Calculated properties

When the 193Ir Mössbauer spectrum of Fe3Ir2 in C2/m is calculated with r²SCAN, the Ir IS vs. Ir metal is 0.78 mm/s.